DFT results

SevenNet-0 (machine-learned potential) predicts that NiAs-type titanium(II) telluride has a volume of the conventional unit cell of 86.12 Å³, a number of formula units Z of 2 and a volume per atom of 21.53 Å³.
r2SCAN meta-GGA predicts that TlZnF3 (Pm-3m) has a volume of the conventional unit cell of 70.00 Å³ and a number of atoms in the cell of 5.